Formula; Space group; Functional; Result
Y2Ru2O7; Fd-3m; r²SCAN; "EFG Vzz (Y) -12.0 ×10²¹ V/m²; asymmetry parameter η of the Y EFG tensor 0.07; EFG Vzz (Ru) -15.7 ×10²¹ V/m²; asymmetry parameter η of the Ru EFG tensor 0.04; size of the Ru NMR quadrupolar coupling CQ 175 MHz; highest-frequency Ru NQR line 52.5 MHz"
C1 S2 Sc3; No. 12; r²SCAN; "Fermi-level DOS projected onto Sc 3d orbitals (per eV per Sc atom) 0.53; Fermi-level DOS projected onto C 2p orbitals (per eV per C atom) 0.059; Fermi-level DOS projected onto S 3p orbitals (per eV per S atom) 0.049"
Hf3 Ir1 Zr2; No. 166; HSE06; lowest zone-center optical phonon frequency (negative if imaginary) 52.08 1/cm
Al3 Mn1 Ni2; No. 164; r²SCAN; V/N 12.6 Å³/atom